Simulation summary

[DFT (r2SCAN)] La2AlRuO6 (space group R-3): computed band gap = 0.40 eV
[DFT (r2SCAN)] LaNbRuGe2 (space group I-4m2): electrons per atom (filled shells, Ru 4d) = 7.3, band centre from the Fermi level (filled shells, Ru 4d) = -2.48 eV, electrons per atom (filled shells, Ge 4s) = 1.3, band centre from the Fermi level (filled shells, Ge 4s) = -9.31 eV, electrons per atom (filled shells, Ge 4p) = 2.8, band centre from the Fermi level (filled shells, Ge 4p) = -3.29 eV